Simulation summary

TlCrSe₂O₈ in #12
functional: PBE+U
remark: another spin order may be lower
net magnetic moment: 3.0 μB per formula unit

Ba₂TiReO₆ in #186
functional: r²SCAN
total spin moment per formula unit: 0.00 μB

Rh5Cu in P-3m1
functional: vdW-DF-cx
net magnetic moment: 0.00 μB/formula unit

FeB-type manganese monoboride in #62
functional: GGA-PBEsol
net magnetic moment: 1.74 μB per formula unit